Simulation summary

| Crystal | Symmetry | Case | Theory | Remark | Result |
|---|---|---|---|---|---|
| C₂NiO₄ | No. 14 | for T = 300 K | r2SCAN+U | - | a-axis lattice thermal conductivity of a single 100 nm grain 9.8 W/mK; lattice thermal conductivity along the b axis within a single 100 nm grain 3.7 W/mK; κL ∥ c (within one 100 nm grain) 5.2 W/mK |
| Ca2PaP3 | C2/m | - | r²SCAN | - | Pa–P nearest-neighbor distance 2.76 Å; Ca–P nearest-neighbor distance 2.87 Å |
| AuPt | No. 187 | - | PBEsol | - | lowest Γ-point phonon frequency excluding acoustic modes (imaginary reported as negative) 112.7 1/cm |
| Ca₃S₈SnSr₃ | No. 166 | mobile holes (h⁺) | r2SCAN + SOC | - | maximum power factor divided by relaxation time at room temperature 12 ×10¹⁰ W/(m K² s); maximum power factor divided by relaxation time at 600 K 31 ×10¹⁰ W/(m K² s); maximum power factor divided by relaxation time at 900 K 40 ×10¹⁰ W/(m K² s) |
| GeNi₅Sb | No. 123 | - | r²SCAN | - | electron occupation of the 5s subshell per antimony atom 1.6; centre of gravity of the occupied Sb 5s states with respect to the Fermi energy -11.18 eV; electron occupation of the 5p subshell per antimony atom 3.6; centre of gravity of the occupied Sb 5p states with respect to the Fermi energy -5.37 eV |
| BaCa₂Zn₂ | No. 65 | - | r²SCAN | - | hyperbolic bandwidth 0.00 eV; mean imaginary dielectric constant ε₂ due to interband transitions at wavelengths of 800 to 2500 nm 26 |
| Ba2Zn2Al | C2/m | (010) surface, 4.9 Å film | HSE06 | doubtful: it includes the strain energy of another functional's geometry | γ_surf 0.43 J m⁻² |
| reidite (O₄SiZr) | No. 88 | Si vacancy (V(Si)) | r2SCAN with HSE06 band edges | further charges may be stable | zero-phonon energy for electron capture at a centre of charge -1 3.56 eV; relaxation energy for electron capture in charge state -1 1.27 eV; mean phonon energy ħω for electron capture at q = -1 82 meV; Huang–Rhys factor (lower bound) for electron capture in the -1 charge state 15.4; classical barrier for nonradiative electron capture in the -1 charge state 1.03 eV; PL peak position for radiative electron capture by the -1 charge state 2.29 eV |
| 1L PtSe₂ contacted by Cr(110) | - | - | r2SCAN+rVV10 | the sheet didn't stay whole | energy per unit area to separate the interface into unrelaxed slabs 2.241 J m⁻²; interlayer distance 2.168 Å; work function Φ of the contact 5.035 eV; sheet-induced vacuum level shift 0.048 eV |
| RbSeF5 | Pnma | - | r²SCAN | - | effective mass of electrons 1.30 m0 |
| AuGe₄Ir₃Sr₂ | No. 115 | - | r²SCAN | - | ρλ along the worst axis 33.0 ×10⁻¹⁶ Ω m² |
| F₈LiNaYb₂ | No. 63 | - | r2SCAN and HSE06 | - | frequency of the strongest IR mode 322 1/cm; band strength A of the most intense IR absorption 304 km/mol; total IR intensity 3127 km/mol; highest polar longitudinal optical phonon frequency 598 1/cm |
| NaPaS₄Tl₂ | No. 10 | - | r2SCAN+rVV10 shifted to the HSE06 gap | - | theoretical optical absorption onset relative to Eg 0.92 eV; direct absorption onset at α = 10 μm⁻¹ 3.20 eV; direct optical absorption coefficient α at λ = 589 nm 0.00 per μm; ideal solar cell efficiency for a 0.5 μm thick absorber with direct absorption only 7.0 % |
| Ba₂CaO₆Ta | No. 12 | - | r²SCAN | - | EFG tensor eigenvalue Vzz for Ba -2.51 ×10²¹ V/m²; barium electric field gradient (EFG) asymmetry parameter 0.49; magnitude of CQ(Ba) 14.4 MHz; frequency of the uppermost Ba NQR line 7.46 MHz; EFG tensor eigenvalue Vzz for Ca -0.40 ×10²¹ V/m²; calcium electric field gradient (EFG) asymmetry parameter 0.45 |
| CrPd₆Y | No. 123 | - | LDA | not the ground state | bulk modulus B 181 GPa |
| BGeTa₃ | No. 63 | - | r²SCAN | - | bulk modulus B 223 GPa |